Calculated properties

| compound | theory | remark | result |
|---|---|---|---|
| InGaAs (25% In)/GaAsSb (43.75% Sb) heterojunction on InP(001) | HSE06 + spin-orbit coupling | - | electron barrier from In0.25Ga0.75As into GaAs0.5625Sb0.4375 0.336 eV; hole barrier from In0.25Ga0.75As into GaAs0.5625Sb0.4375 -0.254 eV; calculated Eg(In0.25Ga0.75As) 0.609 eV; calculated Eg(GaAs0.5625Sb0.4375) 0.690 eV |
| aluminum antimonide/cadmium selenide heterojunction on GaSb(110) | HSE06 + spin-orbit coupling | this method failed a lab check: barrier for electrons | electron barrier from AlSb into CdSe -1.278 eV |
| Cd0.4375Mg0.5625S/In0.1875Al0.6875Ga0.125P on Ge(110) | HSE06 + spin-orbit coupling | this method failed a lab check: barrier for electrons | electron barrier from Cd0.4375Mg0.5625S into In0.1875Al0.6875Ga0.125P 0.215 eV |
| SiGe (25% Ge)/SiGe (87.5% Ge) heterojunction on Si0.75Ge0.25(001) | HSE06 + spin-orbit coupling | - | electron barrier from Si0.75Ge0.25 into Si0.125Ge0.875 0.285 eV; hole barrier from Si0.75Ge0.25 into Si0.125Ge0.875 -0.651 eV; calculated Eg(Si0.75Ge0.25) 1.020 eV; calculated Eg(Si0.125Ge0.875) 0.654 eV |
| In0.75Al0.25P/InAs0.0625P0.9375 on In0.875Al0.125P(001) | HSE06 + spin-orbit coupling | - | electron barrier from In0.75Al0.25P into InAs0.0625P0.9375 -0.367 eV; hole barrier from In0.75Al0.25P into InAs0.0625P0.9375 -0.179 eV; calculated Eg(In0.75Al0.25P) 1.868 eV; calculated Eg(InAs0.0625P0.9375) 1.321 eV |
| PbZr0.25Hf0.75O3/barium titanate heterojunction on BaTiO3(001) | a dielectric-dependent hybrid + spin-orbit coupling | this method failed a lab check: barrier for electrons | electron barrier from PbZr0.25Hf0.75O3 into BaTiO3 -0.241 eV |
| lead hafnate/Ba0.5Sr0.5HfO3 heterojunction on Ba0.5Sr0.5HfO3(001) | a dielectric-dependent hybrid + spin-orbit coupling | this method failed a lab check: barrier for electrons | electron barrier from PbHfO3 into Ba0.5Sr0.5HfO3 1.567 eV |
| InGaAs (43.75% In)/In0.4375Al0.375Ga0.1875As heterojunction on GaAs(001) | HSE06 + spin-orbit coupling | - | electron barrier from In0.4375Ga0.5625As into In0.4375Al0.375Ga0.1875As 0.344 eV; hole barrier from In0.4375Ga0.5625As into In0.4375Al0.375Ga0.1875As 0.218 eV; calculated Eg(In0.4375Ga0.5625As) 0.784 eV; calculated Eg(In0.4375Al0.375Ga0.1875As) 1.347 eV |